{"compound": "TmAl3", "space_group": "Pm-3m", "method": "PET-OMat-S (machine-learned potential)", "unit cell volume (Z = 1) [Å³]": 75.49}
{"compound": "SrCaSi", "space_group": "#216", "method": "r²SCAN", "cell volume V (Z = 4) [Å³]": 406.4}
{"compound": "HfZrGe2O8", "space_group": "#25", "method": "PBE+D3(BJ)", "conventional cell volume (12 atoms) [Å³]": 128.1}
{"compound": "Cs2RbKF4", "space_group": "#10", "method": "PBEsol+D3(BJ)", "unit cell volume [Å³]": 178.8, "number of formula units Z": 1}
{"compound": "TiAg3", "space_group": "#221", "method": "SevenNet-0 (machine-learned potential)", "unit-cell volume [Å³]": 70.60, "number of atoms in the cell": 4, "volume per atom [Å³]": 17.65}
{"compound": "Zn3In2O6", "space_group": "#11", "method": "r²SCAN", "conventional cell volume [Å³]": 551.3, "number of atoms in the cell": 44}
{"compound": "TaPt2S3Se3", "space_group": "#8", "method": "rev-vdW-DF2", "unit cell volume [Å³]": 366.2, "number of formula units Z": 2, "volume per atom [Å³]": 20.34}
{"compound": "CrSn2", "space_group": "P6222", "method": "r²SCAN", "cell volume V [Å³]": 201.9, "number of formula units Z": 3}
{"compound": "Ba2BiNbO6", "space_group": "#25", "method": "GGA-PBEsol", "unit cell volume [Å³]": 172.6, "number of formula units Z": 1}
{"compound": "Pd4InSn12", "space_group": "#204", "method": "r²SCAN", "volume of the unit cell [Å³]": 853.7, "number of formula units Z": 2, "volume per atom [Å³]": 25.11}
{"compound": "MnGeO4", "space_group": "#51", "method": "r²SCAN", "volume of the conventional unit cell (Z = 4) [Å³]": 221.8}
{"compound": "ZnSiO3", "space_group": "#12", "method": "GGA-PBEsol", "volume of the unit cell (Z = 4) [Å³]": 189.5}
{"compound": "ZnHg3Se4", "space_group": "#215", "method": "PET-OMat-S (machine-learned potential)", "cell volume [Å³]": 231.0, "number of atoms in the cell": 8, "volume per atom [Å³]": 28.88}
{"compound": "Mg6CoNiAu4", "space_group": "#139", "method": "EAM (force field)", "remark": "doubtful: it relaxed to a cell whose proportions differ from the given one's by over 8%", "conventional cell volume [Å³]": 439.4, "number of atoms in the cell": 24}
{"compound": "MgPbSe2", "space_group": "#166", "method": "PW91", "cell volume (hexagonal axes, Z = 3) [Å³]": 304.1}
{"compound": "MgY2O4", "space_group": "#64", "method": "r²SCAN", "unit cell volume (Z = 4) [Å³]": 341.5}
{"compound": "Ta2MoCo9", "space_group": "#160", "method": "GGA-PBEsol", "volume of the conventional unit cell (hexagonal axes, 36 atoms) [Å³]": 409.0}
{"compound": "argyrodite Ag8GeS6", "method": "HSE06+D3", "unit cell volume (60 atoms) [Å³]": 1147}
{"compound": "GaBNP", "space_group": "#26", "method": "GGA-PBEsol", "volume of the unit cell (8 atoms) [Å³]": 93.65}
{"compound": "Ir", "space_group": "#139", "method": "LDA", "unit cell volume (2 atoms) [Å³]": 28.35}
{"compound": "BaAu2Se2", "space_group": "#139", "method": "r²SCAN", "cell volume (10 atoms) [Å³]": 247.5}
{"compound": "HeNiF3", "space_group": "#225", "method": "r²SCAN+U", "cell volume (40 atoms) [Å³]": 419.6}
{"compound": "Ir3Pb2Al", "space_group": "#123", "method": "r²SCAN+SOC", "volume of the unit cell [Å³]": 103.2, "number of formula units Z": 1}
{"compound": "Fr2NbSeI5", "space_group": "#107", "method": "PET-MAD-S 1.6 (machine-learned potential)", "cell volume V [Å³]": 768.8, "number of atoms in the cell": 18, "volume per atom [Å³]": 42.71}
{"compound": "InNbO4", "space_group": "#115", "method": "r²SCAN", "unit cell volume [Å³]": 67.37, "number of formula units Z": 1, "volume per atom [Å³]": 11.23}
{"compound": "CsCl3", "space_group": "#194", "method": "HSE06+D3", "volume of the conventional unit cell (8 atoms) [Å³]": 237.2}
{"compound": "NaPN2", "space_group": "#166", "method": "r²SCAN", "volume of the conventional unit cell (hexagonal axes, 12 atoms) [Å³]": 107.2}
{"compound": "Rb16Fe15PtF48", "space_group": "#69", "method": "r²SCAN+U", "cell volume V [Å³]": 4704, "number of atoms in the cell": 320, "volume per atom [Å³]": 14.70}
{"compound": "Y2HfO3", "space_group": "#139", "method": "r²SCAN", "volume of the conventional unit cell [Å³]": 160.2, "number of atoms in the cell": 12, "volume per atom [Å³]": 13.35}
{"compound": "In2PBi", "space_group": "P3m1", "method": "r²SCAN", "conventional cell volume (8 atoms) [Å³]": 253.8}
{"compound": "Li2CrBr5", "space_group": "#8", "method": "GGA-PBEsol", "unit cell volume (16 atoms) [Å³]": 415.0}
{"compound": "BeCdSi2P4", "space_group": "#82", "method": "HSE", "conventional cell volume (16 atoms) [Å³]": 301.6}